First-principles data

When TiTaWAl (Imm2, #44) is calculated with SevenNet-0 (machine-learned potential), the unit cell volume (Z = 2) is 131.9 Å³.
When Al2Se3 (Cc) is calculated with GGA-PBEsol, the unit cell volume (Z = 4) is 490.7 Å³.
We ran GGA-PBEsol on TlIn4I5 (R-3m, #166) and found that its conventional cell volume (hexagonal axes) is 1190 Å³ and its number of formula units Z is 3.
When LiVCl3 (P63/mmc, #194) is calculated with GGA-PBE, the unit cell volume is 287.5 Å³ and the number of atoms in the cell is 10.
We ran PET-OMat-S (machine-learned potential) on NbVAs2Te2 (C2/c, #15) and found that its unit-cell volume (24 atoms) is 484.6 Å³ and its volume per atom is 20.19 Å³.
We ran PET-OMat-S (machine-learned potential) on Pd6SnSb2 (P-62m, #189) and found that its volume of the unit cell (9 atoms) is 158.6 Å³.
We ran r²SCAN on TiVZn6 (Fm-3m, #225) and found that its unit cell volume is 457.3 Å³ and its number of formula units Z is 4.
We ran PET-MAD-S 1.6 (machine-learned potential) on Au2Ca2BiSb (P-4m2) and found that its volume of the unit cell is 160.6 Å³ and its number of formula units Z is 1.
We ran rigid-ion Morse (force field) on Sn3GeO8 (C2/m, #12) and found that its conventional cell volume (24 atoms) is 270.7 Å³.
We ran PBE+D3(BJ) on Hf3V2Te10 (P-3m1, #164) and found that its unit-cell volume is 396.0 Å³ and its number of atoms in the cell is 15.
We ran MS0 on MgBeZn4S6 (P3m1) and found that its unit-cell volume is 231.2 Å³, its number of atoms in the cell is 12 and its volume per atom is 19.27 Å³.
When Cu3C (R-3c, #167) is calculated with r2SCAN+rVV10, the conventional cell volume (hexagonal axes, 24 atoms) is 263.3 Å³ and the volume per atom is 10.97 Å³.
We ran GGA-PBEsol on BaAlGe (P-6m2, #187) and found that its volume of the conventional unit cell is 82.44 Å³ and its number of formula units Z is 1.
When MgMnNi2Cu2 (Cmc21, #36) is calculated with GGA-PBE, the conventional cell volume is 315.6 Å³ and the number of atoms in the cell is 24.
We ran DFT-LDA on BaAl2 (Fd-3m, #227) and found that its unit cell volume (Z = 8) is 576.3 Å³ and its volume per atom is 24.01 Å³.
When BeNaAgSiSe4 (C2) is calculated with PET-OMat-S (machine-learned potential), the cell volume is 1132 Å³ and the number of atoms in the cell is 48.
When CdHg3S4 (R3m) is calculated with LAK, the cell volume (hexagonal axes) is 657.0 Å³ and the number of atoms in the cell is 24.
We ran MACE-MPA-0 (machine-learned potential) on YSc5AlN7 (R3m, #160) and found that its cell volume (hexagonal axes, 42 atoms) is 484.6 Å³.
We ran r²SCAN on Co13Ir2 (P-1, #2) and found that its unit cell volume is 172.1 Å³ and its number of atoms in the cell is 15.
When CaNiVO(PO4)2 (Pnma) is calculated with r2SCAN+U, the cell volume is 663.6 Å³ and the number of formula units Z is 4.
When Co3Sn3As4 (C2/c, #15) is calculated with r2SCAN+rVV10, the unit-cell volume (Z = 8) is 1411 Å³.
We ran GGA-PBEsol on caesium lead chloride (Pnma, #62) and found that its unit cell volume (Z = 4) is 646.5 Å³.
We ran r²SCAN on MgTi2FeIr2Al2 (P-4m2, #115) and found that its unit cell volume (Z = 1) is 115.0 Å³.
When BaSrTe2 (P63/mmc, #194) is calculated with GGA-PBE, the unit cell volume is 326.1 Å³, the number of formula units Z is 2 and the volume per atom is 40.76 Å³.
We ran HSE on NiSn2 (Pnnm, #58) (remark: doubtful: it relaxed to a cell whose proportions differ from the given one's by over 8%) and found that its conventional cell volume (6 atoms) is 122.5 Å³ and its volume per atom is 20.41 Å³.
We ran r2SCAN+U on Ni5MnO4(BO3)2 (Pnma, #62) and found that its cell volume V is 663.1 Å³, its number of atoms in the cell is 72 and its volume per atom is 9.210 Å³.
When InGaNSb (P3m1, #156) is calculated with GGA-PBEsol, the cell volume V is 85.67 Å³ and the number of formula units Z is 1.
When BaSrSb6 (P4/mmm, #123) is calculated with MACE-MPA-0 (machine-learned potential), the cell volume V is 244.4 Å³, the number of atoms in the cell is 8 and the volume per atom is 30.55 Å³.
When Ca6C9H9Br10Cl2 (P-3, #147) is calculated with r²SCAN, the volume of the unit cell (Z = 2) is 1505 Å³.
When Sr3PdCrO6 (C2/c, #15) is calculated with PBE+U, the volume of the unit cell is 627.9 Å³ and the number of formula units Z is 4.
We ran r²SCAN on zircon scandium orthovanadate and found that its conventional cell volume is 281.3 Å³ and its number of formula units Z is 4.
We ran rev-vdW-DF2 on SnGeO2 (Pmc21) and found that its unit-cell volume is 139.5 Å³, its number of atoms in the cell is 8 and its volume per atom is 17.44 Å³.